We ran r2SCAN+rVV10 on GeSeS (space group Pmm2) and found that its lattice strain on going from bulk to free-standing monolayer is 0.0 %, its interlayer spacing in the crystal is 5.72 Å and its shortest distance between atoms in adjacent layers is 3.77 Å. When TiNbSe4 (space group P2/m, #10) is calculated with r2SCAN+rVV10, the lattice strain on going from bulk to free-standing monolayer is 0.0 %, the interlayer spacing in the crystal is 6.18 Å and the shortest distance between atoms in adjacent layers is 3.63 Å.